Formula  Symmetry  Functional  Mean formation energy of a set of vacancies [eV]
V4Mo3Tc  No. 139  DFT (r2SCAN)  3.60